First-principles data

Y2ZnIn (P4/mmm), (110) surface, 12.7 Å film by DFT-PBEsol → vacuum work function 3.70 eV
Rh$_{7}$V$_{3}$ (C2/m) by DFT-r2SCAN → resistivity × MFP, worst axis 16.6 ×10⁻¹⁶ Ω m²